First-principles data

| crystal | space group | functional | result |
|---|---|---|---|
| hexagonal Rb<sub>6</sub>TcP<sub>4</sub> | P6<sub>3</sub>mc | r2SCAN | avg. spin mag. moment per Tc (own + induced) 0.75 μ_B |
| MnSiF6 | R-3 | r2SCAN+U | avg. spin mag. moment per Mn (own + induced) 5 μ_B |
| rhombohedral NiSbO<sub>2</sub> | R-3m | r2SCAN | avg. spin mag. moment per Ni (own + induced) 1.81 μ_B |
| Sr3ScCrO6 | R-3c | r2SCAN+U | avg. spin mag. moment per Cr (own + induced) 3 μ_B |
| tetragonal LiSr<sub>2</sub>CoN<sub>2</sub> | P4<sub>2</sub>/mnm | r2SCAN | avg. spin mag. moment per Co (own + induced) 2 μ_B |
| trigonal Cs<sub>2</sub>NaCrBr<sub>6</sub> | P-3m1 | r2SCAN+U+rVV10 | avg. spin mag. moment per Cr (own + induced) 3 μ_B |
| tetragonal Ti<sub>2</sub>RhAu | I4/mmm | r2SCAN | avg. spin mag. moment per Ti (own + induced) 0.69 μ_B |
| YMg4Co | Pmma | r2SCAN | avg. spin mag. moment per Co (own + induced) 0.90 μ_B |
| triclinic Li<sub>6</sub>Fe<sub>2</sub>O<sub>7</sub> | P-1 | r2SCAN | avg. spin mag. moment per Fe (own + induced) 3.76 μ_B |
| tetragonal Rb<sub>3</sub>CrCl<sub>7</sub> | P4/mbm | r2SCAN | avg. spin mag. moment per Cr (own + induced) 2.01 μ_B |
| orthorhombic BaCuO<sub>2</sub> | Cmcm | r2SCAN | avg. spin mag. moment per Cu (own + induced) 0.57 μ_B |
| hexagonal Mg<sub>2</sub>Co<sub>3</sub>O<sub>8</sub> | P6<sub>3</sub>mc | r2SCAN+U | avg. spin mag. moment per Co (own + induced) 1 μ_B |
| hexagonal HfVInC | P6<sub>3</sub>mc | r2SCAN | avg. spin mag. moment per V (own + induced) 0.73 μ_B |
| cubic Ag<sub>2</sub>Ni<sub>2</sub>F<sub>7</sub> | Fd-3m | r2SCAN | avg. spin mag. moment per Ag (own + induced) 1.42 μ_B; avg. spin mag. moment per Ni (own + induced) 3.07 μ_B |
| trigonal KMgCrBr<sub>6</sub> | P-31c | r2SCAN+U+rVV10 | avg. spin mag. moment per Cr (own + induced) 3 μ_B |
| tetragonal CaGd<sub>4</sub>ON<sub>4</sub> | I4/m | r2SCAN | avg. spin mag. moment per Gd (own + induced) 7 μ_B |
| AgZn2F6 | P42/mnm | r2SCAN | avg. spin mag. moment per Ag (own + induced) 1 μ_B |
| monoclinic C<sub>6</sub>H<sub>4</sub>Cl<sub>2</sub>MnN<sub>2</sub> | P2<sub>1</sub>/c | r2SCAN+rVV10 | avg. spin mag. moment per Mn (own + induced) 5 μ_B |
| BaEu2(PO4)2 | R-3m | r2SCAN+U | avg. spin mag. moment per Eu (own + induced) 6.99 μ_B |
| rhombohedral Ac<sub>2</sub>NiCoO<sub>6</sub> | R-3 | r2SCAN | avg. spin mag. moment per Ni (own + induced) 1.59 μ_B; avg. spin mag. moment per Co (own + induced) 1.4 μ_B |
| Li6CoBr8 | Fm-3m | r2SCAN+U | avg. spin mag. moment per Co (own + induced) 3 μ_B |
| monoclinic Ca<sub>2</sub>FeSbO<sub>6</sub> | P2<sub>1</sub>/c | r2SCAN+U | avg. spin mag. moment per Fe (own + induced) 5 μ_B |